Computed values

Q: What does DFT-r2SCAN give for rock salt RbH (Fm-3m, No. 225)?
A: The unit cell volume (8 atoms) is 215.8 Å³.

Q: What does DFT-r2SCAN give for trigonal CuSc35Sb18P18 (P3m1, No. 156)?
A: The unit cell volume (Z = 1) is 1580 Å³.

Q: What does HSEsol give for triclinic NbAl6CuBa16Sb8S40 (P1, No. 1)?
A: The unit cell volume is 1895 Å³, the number of formula units Z is 1 and the volume per atom is 26.32 Å³.

Q: What does DFT-r2SCAN give for orthorhombic Co2BaSi (Pmmn, No. 59)?
A: The unit cell volume (Z = 2) is 166.7 Å³.

Q: What does r2SCAN+D4 give for monoclinic ScCuCl4 (Pc, No. 7)?
A: The unit cell volume (12 atoms) is 278.3 Å³.

Q: What does rev-vdW-DF2 give for triclinic H5As3O10 (P-1, No. 2)?
A: The unit cell volume is 184.9 Å³ and the number of atoms in the cell is 18.

Task: estimate the DFT-r2SCAN result for MgNiAl5 (Pmma).
Answer: unit cell volume 906.1 Å³ and number of formula units Z 8

Task: estimate the r2SCAN+rVV10 result for Ca3Al2O6 (I4/mmm).
Answer: unit cell volume 250.4 Å³ and number of atoms in the cell 22

Task: estimate the revPBE+D3 result for grossite (Al4CaO7).
Answer: unit cell volume 601.4 Å³ and number of formula units Z 4

Q: What does DFT-PBEsol give for monoclinic SnSi3O8 (P2/m, No. 10)?
A: The unit cell volume is 106.5 Å³ and the number of formula units Z is 1.

Task: estimate the DFT-PBE result for La3Ni (Pnma).
Answer: unit cell volume (Z = 4) 486.2 Å³ and volume per atom 30.39 Å³

Task: estimate the DFT-PBEsol result for hexagonal Zr2Si (P-62m, No. 189).
Answer: unit cell volume 173.4 Å³ and number of formula units Z 3

Task: estimate the DFT-r2SCAN result for RuPt6Ag3 (P3m1).
Answer: unit cell volume 155.9 Å³ and number of formula units Z 1

Q: What does r2SCAN+U+rVV10 give for Li2MnSnBr6 (R3)?
A: The unit cell volume (hexagonal axes, Z = 3) is 788.7 Å³ and the volume per atom is 26.29 Å³.

Task: estimate the optB88-vdW result for pyrite-type RhSe2 (Pa-3).
Answer: unit cell volume 227.5 Å³ and number of atoms in the cell 12

Task: estimate the r2SCAN+rVV10 result for cubic Ni3CoS4 (P-43m, No. 215).
Answer: unit cell volume (Z = 1) 128.7 Å³

Task: estimate the MACE-MPA-0 (machine-learned potential) result for CuSe (C2/m).
Answer: unit cell volume (8 atoms) 148.1 Å³

Q: What does DFT-r2SCAN give for Gd2Mo2O7 (Fd-3m)?
A: The unit cell volume is 1109 Å³ and the number of atoms in the cell is 88.

Q: What does SevenNet-0 (machine-learned potential) give for baddeleyite TiO2?
A: The unit cell volume is 119.1 Å³ and the number of atoms in the cell is 12.

Task: estimate the r2SCAN+U result for perovskite VHoO3.
Answer: unit cell volume (Z = 4) 222.8 Å³

Q: What does DFT-r2SCAN give for Zr2MoRu (Fm-3m)?
A: The unit cell volume is 285.4 Å³ and the number of formula units Z is 4.

Task: estimate the r2SCAN+U result for TlMnF4·H2O (C2/c).
Answer: unit cell volume (72 atoms) 910.1 Å³

Task: estimate the HSE06+D3(BJ) result for trigonal SnZrS2Te2 (P3m1, No. 156).
Answer: unit cell volume (6 atoms) 151.4 Å³ and volume per atom 25.24 Å³

Task: estimate the r2SCAN-L result for CaHg2Cd2S5 (Imm2).
Answer: unit cell volume (20 atoms) 539.6 Å³